marshite (cuprous iodide) | vdW-DF2 | effective isotropic shear modulus μ 11.2 GPa | E (polycrystalline average) 29.9 GPa | isotropic Poisson ratio ν 0.336 | elastic stiffness constant C11 38.8 GPa | elastic stiffness constant C12 26.1 GPa | elastic stiffness constant C13 26.1 GPa [measured: C11 45.1 GPa (sphalerite), C12 30.7 GPa (sphalerite)]